{"formula": "MnO8Pd2Zn2", "sg": "No. 12", "xc": "DFT-r2SCAN", "splitting between the top valence band and the next same-spin band [eV]": 0.01}
{"formula": "F6MnSnTl2", "sg": "No. 148", "xc": "r2SCAN+U", "splitting between the top valence band and the next same-spin band [eV]": 0.41}
{"formula": "Cs2Nd2PaSe6", "sg": "No. 12", "xc": "r2SCAN+rVV10", "splitting between the top valence band and the next same-spin band [eV]": 1.78, "absolute VBM↑–VBM↓ separation [eV]": 1.79}
{"formula": "PaS6Tl2U2", "sg": "No. 12", "xc": "r2SCAN+rVV10", "splitting between the top valence band and the next same-spin band [eV]": 0.02}
{"formula": "BiCl8Co2Tl", "sg": "No. 148", "xc": "r2SCAN+U+rVV10", "splitting between the top valence band and the next same-spin band [eV]": 0.04}
{"formula": "NbO8P2Sr", "sg": "No. 12", "xc": "DFT-r2SCAN", "splitting between the top valence band and the next same-spin band [eV]": 2.87}
{"formula": "C2H6ClCuN7", "sg": "P21/c", "xc": "r2SCAN+rVV10", "splitting between the top valence band and the next same-spin band [eV]": 0.00}
{"formula": "Mg6ZnVO8", "sg": "P4/mmm", "xc": "r2SCAN+U", "splitting between the top valence band and the next same-spin band [eV]": 0.12}